We ran r2SCAN on GaAl14Si in Amm2, orthorhombic and found that its width of hyperbolic range is 0.00 eV and its mean interband ε2 from 800 to 2500 nm is 114.